First-principles data

With DFT (r2SCAN), we obtain for Y₂PtAg [No. 11] a states at the Fermi level per eV per atom of its element (Y 4d) of 0.80, a states at the Fermi level per eV per atom of its element (Pt 5d) of 0.10 and a states at the Fermi level per eV per atom of its element (Ag 4d) of 0.029.
With r2SCAN+SOC, we obtain for Fe₂Rh₃Ir₃ [No. 47] a magnetic anisotropy constant of 2.70 MJ/m³ and a magnetic anisotropy energy of 0.92 meV per magnetic atom.
With AM05, we obtain for Ba₃Cu₄P₄ [No. 164] a density of states within about 0.4 eV of the Fermi level of 0.435 states/eV per atom.
With DFT (r2SCAN), we obtain for the (100) surface of Ag3Zr2F14 [C2/m] a surface energy of 0.36 J/m².
Calculations on In₃Ag₂Co₂Sb₃ [No. 156] (at 8 GPa) with DFT (PBEsol) yield a volume of 19.1 Å³ per atom.
Calculations on Tb₃NS₃ [No. 62] with DFT (r2SCAN) yield a nearest neighbours (Tb–N) of 2.18 Å and a nearest neighbours (Tb–S) of 2.72 Å.
Calculations on a neutral vacant Er site in ErCo₃Si₂ [No. 74] (Er-rich) with DFT (r2SCAN) yield a unrelaxed formation energy of 5.41 eV and a change of net moment without 4f moments of 0.0 μB.
Calculations on Co₂P₂O₇ [No. 14] with r2SCAN+U yield an electrons per atom (filled shells, Co 3d) of 7.2, a band centre from the valence band top (filled shells, Co 3d) of -2.24 eV, an electrons per atom (filled shells, P 3p) of 1.1, a band centre from the valence band top (filled shells, P 3p) of -6.23 eV, an electrons per atom (filled shells, O 2p) of 5.1 and a band centre from the valence band top (filled shells, O 2p) of -3.71 eV.
Calculations on La₂Ir₃PtP₄ [No. 115] with DFT (r2SCAN) yield a states at the Fermi level of 0.39 per eV per atom.
Calculations on Zr₂S [No. 58] with DFT (r2SCAN) yield a root-mean-square Fermi velocity of 2.24 10⁵ m/s, a plasma frequency along a of 1.59 eV, a plasma frequency along b of 1.63 eV and a plasma frequency along c of 2.52 eV.
Calculations on Sr₂Ca₄Bi₃O₂ [No. 139] with r2SCAN+rVV10 yield a volume of 27.1 Å³ per atom.
Calculations on Ca₃PbH₂ [No. 63] with DFT (r2SCAN) yield an elastic constant (C44) of 31.2 GPa, an elastic constant (C55) of 38.8 GPa and an elastic constant (C66) of 23.8 GPa.
Calculations on Au₃(AsF₆)₂F₆ [No. 14] with r2SCAN+rVV10 yield a mean Bader basin volume (Au) of 17.4 Å³, a mean Bader basin volume (As) of 5.2 Å³ and a mean Bader basin volume (F) of 13.6 Å³.
Calculations on HfRuSb [F-43m] with PBEsol+DMFT yield a largest lasting moment of a d shell in the paramagnet of 0.114 μB, a largest instantaneous moment of a d shell of 1.436 μB and a mass enhancement of the quasiparticles of 1.068.
Calculations on CuRhO2 [R-3m] (temperature: 300) with Boltzmann equation in PET-MAD, on a structure that the potential relaxed and DFT didn't yield a share of the lattice thermal conductivity that is tunnelling between modes at 300 K by the Boltzmann equation in a learned potential of 0.24 %, a share of the heat-carrying phonons' scattering that is by four-phonon collisions at 300 K by the Boltzmann equation in a learned potential of 22.3 %, a free path beyond which half of the heat is carried at 300 K by the Boltzmann equation in a learned potential of 54.2 nm, a lattice thermal conductivity along a at 300 K by the Boltzmann equation in a learned potential of 47.30 W/(m K), a lattice thermal conductivity along b at 300 K by the Boltzmann equation in a learned potential of 47.30 W/(m K) and a lattice thermal conductivity along c at 300 K by the Boltzmann equation in a learned potential of 49.77 W/(m K).
Calculations on Sr₂Au [No. 62] with DFT (r2SCAN) yield a nearest neighbours (Sr–Au) of 3.23 Å.